Compound	Space group	Case	Method	Remark	Total energy with respect to the ferromagnetically initialized calculation [meV per Cr atom]
Cr₄ZrSe₈	P3̄m1	NM calculation	vdW-DF2	doubtful: it includes the strain energy of another functional's geometry	1414